Calculated properties

compound; space group; case; theory; remark; result
Ag2Hf4ScB8; P3m1; -; DFT (r2SCAN); -; formation energy -0.84 eV/atom
Bi3AsSe3; P21/m; n-type carriers; HSE06 + spin-orbit coupling; -; "Seebeck coefficient at 300 K (doping 1e+18 per cm³) -145 μV/K; Seebeck coefficient at 300 K (doping 1e+19 per cm³) -163 μV/K; Seebeck coefficient at 300 K (doping 1e+20 per cm³) -66 μV/K; Seebeck coefficient at 300 K (doping 1e+21 per cm³) -33 μV/K"
Co3PdNi2; P2/m; -; DFT (r2SCAN); -; bulk modulus 209 GPa
Fm-3m Pd(100) on top of Fm-3m MgO(100); -; -; r2SCAN+rVV10; this method failed a lab check: work of separation; work of separation 1.09 J/m²